We ran LDA on KAgF2 [P-3m1] and found that its conventional cell volume is 61.60 Å³ and its number of atoms in the cell is 4. We ran Stillinger-Weber (force field) on wurtzite mercuric telluride and found that its conventional cell volume (Z = 2) is 134.8 Å³. We ran MACE-MPA-0 (machine-learned potential) on PTO [R3m] and found that its conventional cell volume (hexagonal axes) is 195.3 Å³ and its number of formula units Z is 3. When lanthanum hexaboride [Pm-3m] is calculated with HSE06, the conventional cell volume (7 atoms) is 70.96 Å³.